Computed values

film of Ti (0001) on SrF2 (111)
functional: r2SCAN+rVV10
remark: this method failed a lab check: a work of adhesion's change between two substrates
work of interfacial separation per unit area: 0.790 J/m²
Wad (capped at 2γ_metal): 0.793 J/m²
Young's contact angle: 132 deg

LaFe12B6 (space group R-3m, #166)
functional: r2SCAN+DMFT at 600 K with a fixed double counting, paramagnetic
calculated paramagnetic-phase band gap from dynamical mean-field theory: 0.0 eV
maximum DMFT instantaneous local moment √⟨m_z²⟩: 1.99 μ_B
largest long-lived local moment along one axis in paramagnetic DMFT: 0.86 μ_B